{"compound": "PbHgP14", "space_group": "Pnma", "system": "Ge substituting for P, direct coordinates 0.09 0.25 0.39, Wyckoff symbol 4c", "method": "r²SCAN with HSE06 band edges", "remark": "further charges may be stable", "emission width at 300 K (electron capture at charge 0) [eV]": 0.26}
{"compound": "GaY3S6", "space_group": "Cmc21", "system": "Ga-on-S antisite defect, 4a (0, 0.46, 0.77)", "method": "r²SCAN with HSE06 band edges", "remark": "further charges may be stable", "emission width at 300 K (electron capture at charge +2) [eV]": 0.37}
{"compound": "Sr2B5O9(OH)·H2O", "space_group": "P1", "system": "vacant O site, 1a (0.44, 0.85, 0.92)", "method": "r²SCAN with HSE06 band edges", "remark": "further charges may be stable", "emission width at 300 K (hole capture at charge 0) [eV]": 1.18}
{"compound": "monoclinic sulfur(VI) fluoride", "system": "vacant F site, 4i Wyckoff site with reduced coordinates (0.07, 0, 0.29)", "method": "r²SCAN+rVV10 with HSE06 band edges", "emission width at 300 K (electron capture at charge +1) [eV]": 1.12}
{"compound": "In2TeO6 (indium tellurate)", "space_group": "P321", "system": "Sb substituting for Te, 1a (0, 0, 0)", "method": "r²SCAN with HSE06 band edges", "remark": "further charges may be stable", "emission width at 300 K (electron capture at charge 0) [eV]": 0.61}
{"compound": "SbO(AsO4)", "space_group": "P212121", "system": "interstitial O", "method": "r²SCAN with HSE06 band edges", "remark": "further charges may be stable", "emission width at 300 K (hole capture at charge +1) [eV]": 0.81}
{"compound": "SrLu2O4 (strontium lutetium oxide)", "space_group": "Pnma", "system": "vacant O site, direct coordinates 0.48 0.25 0.28, Wyckoff symbol 4c", "method": "r²SCAN with HSE06 band edges", "remark": "further charges may be stable", "emission width at 300 K (hole capture at charge +1) [eV]": 0.60}
{"compound": "MgGa2O4", "space_group": "P4122", "system": "Mg on Ga's site, site 4b at 0.5 0.24 0", "method": "r²SCAN with HSE06 band edges", "emission width at 300 K (electron capture at charge 0) [eV]": 0.68}